Q: What does r2SCAN+U give for FeTi2SbO8 (C2/m)?
A: The ρ is 5.15 g/cm³ and the formation energy ΔE<sub>cp</sub> relative to the most competing phases is 5 meV/atom.

Task: estimate the optB86b-vdW result for CrB-type YGe.
Answer: ρ 5.98 g/cm³, formation energy ΔE<sub>cp</sub> relative to the most competing phases -43 meV/atom and density of states at the Fermi level 0.49 per eV per atom